Computed values

r2SCAN run on VWPd6 (space group P-6m2, hexagonal) finished: resistivity times mean free path along worst axis = 47.3 ×10⁻¹⁶ Ω m², spin polarisation of current = 7 %
r2SCAN+D3(BJ) run on Ge3Cl8 (space group F-43c, cubic) finished: mean electron mass = 1.21 electron masses
PBEsol run on Sc2NiIn (space group P4/mmm, tetragonal) finished: elastic Debye temperature = 339.3 K
r2SCAN run on AgPbO2 (space group R-3m, rhombohedral) finished: energy of formation = -0.66 eV per atom
r2SCAN run on Y2Ga3Al (space group Fmmm) finished: interband ε2 (3 eV) = 15, interband ε2 (5 eV) = 8.4
HSE06 run on HfMoGa (space group I4mm, tetragonal) finished: volume = 17.2 Å³ per atom
r2SCAN+rVV10 with HSE06 band edges run on Sc3In3ZrSe8 (space group R-3m, rhombohedral), F_Se, site 6c at 0 0 0.23 finished: transition level above valence band (+1/0) = 0.28 eV, transition level below conduction band (+1/0) = 0.01 eV
r2SCAN+rVV10 run on rhombohedral AlF3 (11-20) on cubic PbSe (110), fit 2 finished: work of separation = 0.586 J/m², shortest distance across = 2.54 Å, interface dipole = 2.49 eV
r2SCAN run on Y2TiS5 (space group Pnma, orthorhombic) finished: shear modulus = 48.0 GPa, Young's modulus = 123 GPa, Poisson ratio = 0.28, density = 4.14 g/cm³, hydrostatic bulk modulus = 89.6 GPa, universal anisotropy index = 0.19
PBEsol run on RbKCsRhH6 (space group P3m1, trigonal) finished: lowest optical phonon at the zone centre (negative if imaginary) = 33.70 cm⁻¹, mean electronic relative permittivity = 2.757, long-wavelength refractive index (mean over directions) = 1.661, birefringence (extraordinary less ordinary index) = 0.029
a dielectric-dependent hybrid with spin–orbit coupling run on Ba0.5Ca0.5Sn0.5Ti0.5O3/KNbO3 interface on a (001) SrTiO3 substrate finished: hole barrier from the first layer into the second = -0.311 eV, calculated first layer's gap = 5.146 eV, calculated second layer's gap = 2.983 eV
r2SCAN run on TiTaCAs (space group P-6m2, hexagonal) finished: plasma frequency = 2.41 eV, rms Fermi velocity = 3.84 ×10⁵ m/s, resistivity times mean free path = 38.2 ×10⁻¹⁶ Ω m², lowest plasma frequency = 2.26 eV, highest plasma frequency = 2.49 eV, resistivity times mean free path along best axis = 35.5 ×10⁻¹⁶ Ω m²
r2SCAN+rVV10 shifted to the HSE06 gap run on CsTbSe4 (space group P4/nbm, tetragonal) (remark: 4f levels left out) finished: calculated onset above band gap = 1.16 eV, onset of direct absorption at 10 per μm = 2.71 eV, direct absorption at 589 nm = 0.00 per μm, efficiency of an ideal solar cell 0.5 μm thick by direct absorption = 6.4 %
r2SCAN with HSE06 band edges run on Ir3Ta deposited on amorphous SiO2 (remark: a learned potential made the glass; doubtful) finished: hole barrier = 4.49 eV
r2SCAN run on MoZn7 (space group Fm-3m, cubic) finished: strongest Raman line efficiency = 0 ×10⁻⁹ per cm per sr, total Raman efficiency = 0 ×10⁻⁹ per cm per sr
r2SCAN run on Zr3Ir2Pd (space group Cmmm, orthorhombic) finished: mean Bader basin volume (Zr) = 13.2 Å³, mean Bader basin volume (Ir) = 23.8 Å³, mean Bader basin volume (Pd) = 20.9 Å³